First-principles data

Calculations on Ba₃Te (C2/m) with GGA-PBEsol yield a mass density of 4.111 g/cm3, a mean nearest-neighbour distance of 3.690 angstrom and a mean nearest-neighbour (NN) distance of tellurium for a coordination number of 6 of 3.391 angstrom. Calculations on HfZr4N5 (I4/m) with GGA-PBEsol yield a mass density of 8.69 g/cm3, an energy above the lowest-energy combination of other phases of 13 meV per atom and a N(EF) of 0.32 per eV per atom. Calculations on Sc3CoC4 (Immm) with r²SCAN yield a mass density of 4.54 g/cm3, an energy above the lowest-energy combination of other phases of -50 meV per atom, a crystal binding energy relative to isolated atoms of 6.44 eV atom⁻¹ and a N(EF) of 0.26 per eV per atom. With r2SCAN+rVV10, we obtain for NiSn2Te3 (Cm) a mass density of 6.67 g/cm3, an energy above the lowest-energy combination of other phases of 33 meV per atom, a crystal binding energy relative to isolated atoms of 3.47 eV atom⁻¹ and a N(EF) of 0.32 per eV per atom. Calculations on Sr₄Au₄BiSb₃ (P-43m) with r²SCAN yield a mass density of 8.138 g/cm3, a mean nearest-neighbour distance of 3.038 angstrom, a unit-cell parameter a of 7.044 angstrom, a mean nearest-neighbour (NN) distance of bismuth for a coordination number of 4 of 3.088 angstrom and a mean nearest-neighbour (NN) distance of antimony for a coordination number of 4 of 3.038 angstrom. With r2SCAN+U+rVV10, we obtain for VSiF₇ (P2₁/m) a mass density of 3.25 g/cm3 and an energy above the lowest-energy combination of other phases of 58 meV per atom. Calculations on amorphous Zr45Si29Ti20Mo6 with r²SCAN (remark: a learned potential made the glass) yield a ρ of 5.73 g/cm3. With r2SCAN+rVV10, we obtain for a-(Ge₀.₁Te₀.₉)O₂ (remark: a learned potential made the glass) a ρ of 5.55 g/cm3. With r2SCAN+D3(BJ), we obtain for CuRuI₆ (C2/m) a mass density of 6.000 g/cm3, a mean nearest-neighbour distance of 2.614 angstrom, a unit-cell parameter a of 7.077 angstrom, a unit cell dimension b of 11.28 angstrom, a lattice constant c of 7.049 angstrom and a ∠(a, c) of the conventional cell of 114.3 degrees. With r2SCAN+rVV10, we obtain for a-Al₂₆Hf₉.₄Si₂.₃O₆₂.₃ (remark: a learned potential made the glass) a ρ of 5.107 g/cm3, an elastic modulus (E) of 151.786 GPa, an average cation coordination number of 5.093, an average bond length d_avg of 1.903 angstrom and a formation energy of -3.341 eV atom⁻¹. With r2SCAN+rVV10, we obtain for layered LiMoO₂ (R-3m) a mass density of 6.36 g/cm3, an energy above the lowest-energy combination of other phases of 98 meV per atom, a crystal binding energy relative to isolated atoms of 5.38 eV atom⁻¹ and a N(EF) of 0.23 per eV per atom. Calculations on PrCuAl₃ (I4mm) with r²SCAN yield a mass density of 4.96 g/cm3, an energy above the lowest-energy combination of other phases of -28 meV per atom and a N(EF) of 0.25 per eV per atom. Calculations on iron-cobalt-zirconium metallic glass (62 at.% Fe, 28 at.% Co and 10 at.% Zr) with r²SCAN (remark: a learned potential made the glass) yield a ρ of 7.845 g/cm3 and a formation energy of 0.027 eV atom⁻¹. Calculations on MgAu (Pnma) with r²SCAN yield a mass density of 10.47 g/cm3, a crystal binding energy relative to isolated atoms of 3.12 eV atom⁻¹ and a N(EF) of 0.278 per eV per atom. Calculations on Fe₃Ni₁₃ (P4/mmm) with r²SCAN yield a mass density of 8.97 g/cm3, an energy above the lowest-energy combination of other phases of 6 meV per atom, a crystal binding energy relative to isolated atoms of 4.75 eV atom⁻¹ and a N(EF) of 0.75 per eV per atom. Calculations on Ag2PdP2O7 (C2/c) with r2SCAN+rVV10 yield a mass density of 5.21 g/cm3, an energy above the lowest-energy combination of other phases of -16 meV per atom and a crystal binding energy relative to isolated atoms of 4.70 eV atom⁻¹.